Calculated properties

At the LAK level, InAlN2 in No. 160 shows a unit-cell volume (hexagonal axes) of 159.0 Å³ and a number of formula units Z of 3.
At the PBEsol level, MgInAlO4 in No. 160 shows a unit-cell volume (hexagonal axes) of 234.5 Å³ and a number of formula units Z of 3.
At the BEEF-vdW level, Ti2BiAs3 in Fmm2 shows a unit cell volume (Z = 4) of 460.6 Å³ and a volume per atom of 19.19 Å³.
According to r2SCAN+U, NiPtGeO5 in Cc has a volume of the unit cell (Z = 4) of 328.3 Å³ and a volume per atom of 10.26 Å³.
At the OFR2 level, CdAlInGeSbAs3 in No. 1 shows a unit cell volume of 212.1 Å³ and a number of formula units Z of 1.
At the r2SCAN level, FrLuS2 in No. 194 shows a unit cell volume (8 atoms) of 228.6 Å³.
At the r2SCAN level, Na2PtH4 in No. 139 shows a volume of the conventional unit cell (14 atoms) of 179.0 Å³ and a volume per atom of 12.78 Å³.
According to r2SCAN, CrP4 in No. 15 has a unit cell volume of 942.0 Å³ and a number of atoms in the cell of 60.
At the HSE06 level, Bi4Si3O12 in I-43d shows a volume of the unit cell of 1112 Å³ and a number of formula units Z of 4.
At the PET-OMat-S (machine-learned potential) level, MoIr2Cu in No. 123 shows a volume of the unit cell of 56.76 Å³ and a number of atoms in the cell of 4.
At the LDA level, Sn4TeS7 in No. 156 shows a cell volume of 273.8 Å³ and a number of formula units Z of 1.
According to PBEsol, Zn2Sb2O7 in No. 12 has a cell volume of 315.6 Å³ and a number of formula units Z of 2.
At the PET-OMAD-S (machine-learned potential) level, SnSi7 in No. 38 shows a volume of the conventional unit cell of 345.4 Å³, a number of atoms in the cell of 16 and a volume per atom of 21.59 Å³.
At the PBEsol level, TiO2-II in No. 60 shows a cell volume (Z = 4) of 122.0 Å³.
At the r2SCAN level, GaAlBAs3 in P3m1 shows a cell volume (Z = 1) of 118.8 Å³.
According to rev-vdW-DF2, α-SnO in P4/nmm has a conventional cell volume (4 atoms) of 71.65 Å³.